Calculated properties

Formula & Symmetry & Method & Result \\
\hline
Ni₃AlGe & P1̄ & r²SCAN & resistivity times mean free path along worst axis 24.2 ×10⁻¹⁶ Ω m² \\
Sr₂Rh₄IrSb₃ & P4̄m2 & r²SCAN & resistivity times mean free path along worst axis 122 ×10⁻¹⁶ Ω m² \\
MgPd₄Sn₃ & I4/mmm & r²SCAN & resistivity times mean free path along worst axis 15.9 ×10⁻¹⁶ Ω m² \\
InW3O9 & P6mm & r2SCAN+U & resistivity times mean free path along worst axis 52.0 ×10⁻¹⁶ Ω m²; spin polarisation of current 20 % \\
Sc₅Co₄Au & P4/mmm & r²SCAN & resistivity times mean free path along worst axis 80.0 ×10⁻¹⁶ Ω m² \\
MnNi₁₄Ir & Amm2 & r²SCAN & resistivity times mean free path along worst axis 12.0 ×10⁻¹⁶ Ω m²; spin polarisation of current 43 % \\
SrYPdSe₃ & Cmcm & r²SCAN & resistivity times mean free path along worst axis 72.9 ×10⁻¹⁶ Ω m² \\
RaCuS₃ & P2₁ & r2SCAN+rVV10 & resistivity times mean free path along worst axis 83.9 ×10⁻¹⁶ Ω m² \\
CuZn₃Al₁₂ & P4/mmm & r²SCAN & resistivity times mean free path along worst axis 6.95 ×10⁻¹⁶ Ω m² \\
CaAg₂Al & R3̄m & r²SCAN & resistivity times mean free path along worst axis 17.5 ×10⁻¹⁶ Ω m² \\
Y₂NiRuZn & Imm2 & r²SCAN & resistivity times mean free path along worst axis 21.2 ×10⁻¹⁶ Ω m² \\
AuSc₄N₃ & P6₃/mmc & r²SCAN & resistivity times mean free path along worst axis 48.0 ×10⁻¹⁶ Ω m²; spin polarisation of current 1 % \\
TiSeS & P2/m & r2SCAN+rVV10 & resistivity times mean free path along worst axis 500 ×10⁻¹⁶ Ω m² \\
TlCu₃Te₃ & R3̄ & r2SCAN+rVV10 & resistivity times mean free path along worst axis 44.8 ×10⁻¹⁶ Ω m² \\
Ca₂LaZn₃ & Cmmm & r²SCAN & resistivity times mean free path along worst axis 23.1 ×10⁻¹⁶ Ω m² \\
TiTaAu & P4/nmm & r²SCAN & resistivity times mean free path along worst axis 18.1 ×10⁻¹⁶ Ω m² \\
CaPd4Zn8 & I4/mmm & r²SCAN & resistivity times mean free path along worst axis 20.4 ×10⁻¹⁶ Ω m² \\
Cr₂Zn₂Al₇ & C2/m & r²SCAN & resistivity times mean free path along worst axis 32.9 ×10⁻¹⁶ Ω m² \\
U₃Np₂PuN₆ & C2/m & r²SCAN & resistivity times mean free path along worst axis 51.5 ×10⁻¹⁶ Ω m² \\
Am₂Bi & I4/mmm & r2SCAN+rVV10 & resistivity times mean free path along worst axis 115 ×10⁻¹⁶ Ω m²; spin polarisation of current 8 % \\
cobalt monophosphide & Cmc2₁ & r²SCAN & resistivity times mean free path along worst axis 57.0 ×10⁻¹⁶ Ω m² \\
La₃Pt₇Ag₂ & R3̄m & r²SCAN & resistivity times mean free path along worst axis 24.4 ×10⁻¹⁶ Ω m² \\
Ba2Ag4Ga3Al & P-4m2 & r²SCAN & resistivity times mean free path along worst axis 43.1 ×10⁻¹⁶ Ω m² \\
LaSi₃ & P6₃/mmc & r²SCAN & resistivity times mean free path along worst axis 25.1 ×10⁻¹⁶ Ω m² \\